First-principles data

formula	symmetry	theory	remark	result
Mg₂Rh₅B₃ (magnesium rhodium boride)	P4/mbm, no. 127	r²SCAN	-	modulus of elasticity 149 GPa; negative ratio of transverse to axial strain 0.39; mass density 8.49 g/cc; B 227 GPa; bulk modulus divided by modulus of rigidity 4.23
amorphous C56H44 at 2.476 g/cm³	-	r2SCAN+rVV10	a learned potential made the glass	modulus of elasticity 392.317 GPa; mean coordination number ⟨r⟩ 3.851; average bond length 1.501 angstrom; formation energy 0.244 eV/atom; pressure (−Tr(σ)/3) 32.219 GPa
NbO₂ (niobium oxide)	I4₁/amd, no. 141	r²SCAN	-	modulus of elasticity 258 GPa
amorphous Si62N18H14O6 at 2.112 g/cm³	-	r2SCAN+rVV10	a learned potential made the glass	modulus of elasticity 88.9 GPa; mean coordination number ⟨r⟩ 3.60; average bond length 2.099 angstrom; formation energy -0.386 eV/atom; pressure (−Tr(σ)/3) -2.0 GPa